{"compound": "Eu5Si3H", "space_group": "No. 97", "method": "r2SCAN", "mean Bader basin volume V_Bader of Eu [Å³]": 22.1, "mean Bader basin volume V_Bader of Si [Å³]": 34.9, "mean Bader basin volume V_Bader of H [Å³]": 11.0}
{"compound": "Zr4Ga2Al9Si", "space_group": "Pmmm", "method": "r2SCAN", "mean Bader basin volume V_Bader of Zr [Å³]": 15.9, "mean Bader basin volume V_Bader of Ga [Å³]": 19.2, "mean Bader basin volume V_Bader of Al [Å³]": 16.5, "mean Bader basin volume V_Bader of Si [Å³]": 22.0}
{"compound": "SrPdPt2Ga2", "space_group": "No. 164", "method": "r2SCAN", "mean Bader basin volume V_Bader of Sr [Å³]": 18.9, "mean Bader basin volume V_Bader of Pd [Å³]": 16.6, "mean Bader basin volume V_Bader of Pt [Å³]": 25.6, "mean Bader basin volume V_Bader of Ga [Å³]": 14.3}
{"compound": "MgMnNi2C", "space_group": "No. 123", "method": "r2SCAN", "mean Bader basin volume V_Bader of Mg [Å³]": 5.5, "mean Bader basin volume V_Bader of Mn [Å³]": 13.3, "mean Bader basin volume V_Bader of Ni [Å³]": 14.6, "mean Bader basin volume V_Bader of C [Å³]": 9.2}
{"compound": "LaZn2In2", "space_group": "No. 139", "method": "r2SCAN", "mean Bader basin volume V_Bader of La [Å³]": 24.6, "mean Bader basin volume V_Bader of Zn [Å³]": 19.4, "mean Bader basin volume V_Bader of In [Å³]": 24.6}
{"compound": "Ca5Ge3F", "space_group": "No. 140", "method": "r2SCAN", "mean Bader basin volume V_Bader of Ca [Å³]": 15.1, "mean Bader basin volume V_Bader of Ge [Å³]": 42.0, "mean Bader basin volume V_Bader of F [Å³]": 14.7}
{"compound": "Y2Cu4AlSi3", "space_group": "No. 115", "method": "r2SCAN", "mean Bader basin volume V_Bader of Y [Å³]": 14.9, "mean Bader basin volume V_Bader of Cu [Å³]": 16.3, "mean Bader basin volume V_Bader of Al [Å³]": 8.5, "mean Bader basin volume V_Bader of Si [Å³]": 18.2}
{"compound": "RbAlF4", "space_group": "P4/mbm", "method": "r2SCAN", "mean Bader basin volume V_Bader of Rb [Å³]": 23.9, "mean Bader basin volume V_Bader of Al [Å³]": 3.0, "mean Bader basin volume V_Bader of F [Å³]": 13.8}
{"compound": "TiFe4Au", "space_group": "No. 216", "method": "r2SCAN", "mean Bader basin volume V_Bader of Ti [Å³]": 10.4, "mean Bader basin volume V_Bader of Fe [Å³]": 12.4, "mean Bader basin volume V_Bader of Au [Å³]": 20.6}
{"compound": "NiAl4", "space_group": "No. 15", "method": "r2SCAN", "mean Bader basin volume V_Bader of Ni [Å³]": 27.9, "mean Bader basin volume V_Bader of Al [Å³]": 11.6}
{"compound": "Y2RhPt", "space_group": "No. 225", "method": "r2SCAN", "mean Bader basin volume V_Bader of Y [Å³]": 14.4, "mean Bader basin volume V_Bader of Rh [Å³]": 25.3, "mean Bader basin volume V_Bader of Pt [Å³]": 27.9}
{"compound": "CaIn2Bi", "space_group": "I-4m2", "method": "r2SCAN+rVV10", "mean Bader basin volume V_Bader of Ca [Å³]": 15.0, "mean Bader basin volume V_Bader of In [Å³]": 29.4, "mean Bader basin volume V_Bader of Bi [Å³]": 36.2}
{"compound": "RuPd8", "space_group": "I4/mmm", "method": "r2SCAN", "mean Bader basin volume V_Bader of Ru [Å³]": 14.4, "mean Bader basin volume V_Bader of Pd [Å³]": 15.0}
{"compound": "Sc4Mg3In", "space_group": "No. 166", "method": "r2SCAN", "mean Bader basin volume V_Bader of Sc [Å³]": 16.5, "mean Bader basin volume V_Bader of Mg [Å³]": 23.8, "mean Bader basin volume V_Bader of In [Å³]": 45.2}
{"compound": "FeIr2", "space_group": "No. 63", "method": "r2SCAN", "mean Bader basin volume V_Bader of Fe [Å³]": 9.4, "mean Bader basin volume V_Bader of Ir [Å³]": 15.7}
{"compound": "Pb4LuSb3O13", "space_group": "R3m", "method": "r2SCAN", "mean Bader basin volume V_Bader of Pb [Å³]": 21.9, "mean Bader basin volume V_Bader of Lu [Å³]": 11.7, "mean Bader basin volume V_Bader of Sb [Å³]": 9.0, "mean Bader basin volume V_Bader of O [Å³]": 13.7}
{"compound": "C36H34N4O4", "space_group": "No. 2", "method": "r2SCAN+rVV10", "mean Bader basin volume V_Bader of C [Å³]": 9.9, "mean Bader basin volume V_Bader of H [Å³]": 6.2, "mean Bader basin volume V_Bader of O [Å³]": 14.6, "mean Bader basin volume V_Bader of N [Å³]": 13.5}
{"compound": "C8H7N5O2", "space_group": "No. 2", "method": "r2SCAN+rVV10", "mean Bader basin volume V_Bader of C [Å³]": 9.6, "mean Bader basin volume V_Bader of H [Å³]": 6.1, "mean Bader basin volume V_Bader of O [Å³]": 16.6, "mean Bader basin volume V_Bader of N [Å³]": 11.6}
{"compound": "Sr2ZnInN", "space_group": "No. 11", "method": "r2SCAN+rVV10", "mean Bader basin volume V_Bader of Sr [Å³]": 20.5, "mean Bader basin volume V_Bader of Zn [Å³]": 23.0, "mean Bader basin volume V_Bader of In [Å³]": 43.8, "mean Bader basin volume V_Bader of N [Å³]": 18.9}
{"compound": "SrSc(PO4)2", "space_group": "C2/m", "method": "r2SCAN", "mean Bader basin volume V_Bader of Sr [Å³]": 17.2, "mean Bader basin volume V_Bader of Sc [Å³]": 8.3, "mean Bader basin volume V_Bader of P [Å³]": 2.8, "mean Bader basin volume V_Bader of O [Å³]": 16.4}
{"compound": "K3VO3S", "space_group": "No. 11", "method": "r2SCAN", "mean Bader basin volume V_Bader of K [Å³]": 20.8, "mean Bader basin volume V_Bader of V [Å³]": 8.1, "mean Bader basin volume V_Bader of O [Å³]": 19.0, "mean Bader basin volume V_Bader of S [Å³]": 37.6}
{"compound": "Mg9InSn2", "space_group": "P4/mmm", "method": "r2SCAN", "mean Bader basin volume V_Bader of Mg [Å³]": 10.4, "mean Bader basin volume V_Bader of In [Å³]": 56.7, "mean Bader basin volume V_Bader of Sn [Å³]": 57.5}
{"compound": "FrLi3I4", "space_group": "No. 6", "method": "r2SCAN+rVV10", "mean Bader basin volume V_Bader of Fr [Å³]": 45.0, "mean Bader basin volume V_Bader of Li [Å³]": 4.1, "mean Bader basin volume V_Bader of I [Å³]": 58.2}
{"compound": "W2MoTe4S2", "space_group": "No. 156", "method": "r2SCAN+rVV10", "mean Bader basin volume V_Bader of W [Å³]": 15.1, "mean Bader basin volume V_Bader of Mo [Å³]": 15.5, "mean Bader basin volume V_Bader of Te [Å³]": 29.2, "mean Bader basin volume V_Bader of S [Å³]": 24.6}